Simulation summary

Within DFT (r2SCAN), a trimolybdenum silicide contact to silicon(001), with Sn segregated at the interface is found to have an interface energy per unit area of 1.48 J m-2.